Calculated properties

Calculations on Al5As4InN2 (#156) with DFT (r2SCAN) yield an average DOS within approximately ±0.4 eV of the Fermi level of 0.063 states/eV per atom.